{"compound": "KAuHfTe₃", "space_group": "Cmcm", "method": "DFT (r2SCAN)", "volume of the unit cell [Å³]": 730.1, "number of formula units Z": 4, "volume per atom [Å³]": 30.42}
{"compound": "Ni₂BO₄", "space_group": "Fd3̄m", "method": "DFT (r2SCAN)", "cell volume V (56 atoms) [Å³]": 446.3}
{"compound": "CrW₃C₂N₂", "space_group": "Fmm2", "method": "DFT (r2SCAN)", "cell volume [Å³]": 313.5, "number of atoms in the cell": 32, "volume per atom [Å³]": 9.798}
{"compound": "Pb₄SSeTe₂", "space_group": "Pmm2", "method": "SevenNet-l3i5 (machine-learned potential)", "conventional cell volume [Å³]": 255.6, "number of formula units Z": 1, "volume per atom [Å³]": 31.95}